Simulation summary

| formula | symmetry | theory | remark | result |
|---|---|---|---|---|
| Ba2Ag3Al5 | Ibam | r²SCAN | - | stiffness matrix element C44 39.1 GPa; stiffness matrix element C55 31.9 GPa; stiffness matrix element C66 36.0 GPa |
| Sc5ZrNi6 | Cmmm | r²SCAN | - | stiffness matrix element C44 49.3 GPa; stiffness matrix element C55 47.9 GPa; stiffness matrix element C66 48.8 GPa |
| CaAgP | P21/m | r²SCAN | - | stiffness matrix element C46 0.7 GPa |
| SrPdAg4 | P-6m2 | r²SCAN | - | stiffness matrix element C11 115 GPa; stiffness matrix element C12 56.7 GPa; stiffness matrix element C13 59.1 GPa; stiffness matrix element C33 148 GPa; stiffness matrix element C44 30.1 GPa |
| Sr2RhAuIn4 | Amm2 | r²SCAN | - | stiffness matrix element C11 83.9 GPa; stiffness matrix element C12 56.2 GPa; stiffness matrix element C13 29.1 GPa; stiffness matrix element C22 103 GPa; stiffness matrix element C23 40.0 GPa; stiffness matrix element C33 63.7 GPa |
| CuPSe3 | C2/m | r²SCAN+rVV10 | - | stiffness matrix element C11 67.4 GPa; stiffness matrix element C12 23.7 GPa; stiffness matrix element C13 3.8 GPa; stiffness matrix element C22 127 GPa; stiffness matrix element C23 10.9 GPa; stiffness matrix element C33 31.2 GPa |
| C12H28N4O2P2 | P-1 | r²SCAN+rVV10 | - | stiffness matrix element C45 0.8 GPa; stiffness matrix element C46 0.5 GPa; stiffness matrix element C56 -0.5 GPa |
| Ni3Cu2Ga | Cmmm | r²SCAN | - | stiffness matrix element C44 125 GPa; stiffness matrix element C55 121 GPa; stiffness matrix element C66 92.9 GPa |
| AlTa3(PO4)6 | R3 | r²SCAN | - | stiffness matrix element C11 201 GPa; stiffness matrix element C12 70.2 GPa; stiffness matrix element C13 73.8 GPa; stiffness matrix element C33 82.1 GPa; stiffness matrix element C44 62.1 GPa; stiffness matrix element C14 -10.5 GPa |
| ZrSnO4 | I41/a | r²SCAN | elastically unstable | stiffness matrix element C16 55.5 GPa |
| KCu2TaSe4 | Ama2 | r²SCAN+rVV10 | - | stiffness matrix element C11 47.4 GPa; stiffness matrix element C12 14.9 GPa; stiffness matrix element C13 12.5 GPa; stiffness matrix element C22 40.0 GPa; stiffness matrix element C23 16.0 GPa; stiffness matrix element C33 77.2 GPa |
| Ba3B6O11(OH)2 | Pc | r²SCAN | - | stiffness matrix element C44 33.4 GPa; stiffness matrix element C55 38.2 GPa; stiffness matrix element C66 33.1 GPa; stiffness matrix element C15 0.3 GPa; stiffness matrix element C25 10.2 GPa; stiffness matrix element C35 5.1 GPa |
| La3SiO2N3 | Fmm2 | r²SCAN | - | stiffness matrix element C11 225 GPa; stiffness matrix element C12 110 GPa; stiffness matrix element C13 85.2 GPa; stiffness matrix element C22 253 GPa; stiffness matrix element C23 101 GPa; stiffness matrix element C33 223 GPa |
| BaNi4O8 | R-3m | r²SCAN+U | - | stiffness matrix element C11 242 GPa; stiffness matrix element C12 67.6 GPa; stiffness matrix element C13 37.1 GPa; stiffness matrix element C33 147 GPa; stiffness matrix element C44 18.5 GPa; stiffness matrix element C14 -5.1 GPa |
| La8SbAs3Te4 | R-3m | r²SCAN+rVV10 | - | stiffness matrix element C11 109 GPa; stiffness matrix element C12 32.9 GPa; stiffness matrix element C13 49.4 GPa; stiffness matrix element C33 90.7 GPa; stiffness matrix element C44 52.6 GPa; stiffness matrix element C14 -22.6 GPa |
| YHfPt4Ga2 | P-6m2 | r²SCAN | - | stiffness matrix element C11 254 GPa; stiffness matrix element C12 154 GPa; stiffness matrix element C13 106 GPa; stiffness matrix element C33 232 GPa; stiffness matrix element C44 53.6 GPa |